Computed values

AcRuO₃ (space group Pm3̄m, No. 221) by DFT (r2SCAN) -> strongest hopping in the frontier d bands 0.329 eV, spread of the frontier d orbitals' levels 0.00 eV, width W of the frontier d bands 3.21 eV, dimensions in which the strong hoppings join the ions 3